Computed values

Crystal & Space group & Method & Hyperbolic spectral bandwidth Δ(ħω) [eV] & Average imaginary part of the interband relative permittivity (800–2500 nm) \\
\hline
orthorhombic Mo$_{6}$Nb$_{5}$Ti & Immm & DFT (r2SCAN) & 0.00 & 38 \\
LaMg2Au2Zn2 & R-3m & DFT (r2SCAN) & 0.00 & 30 \\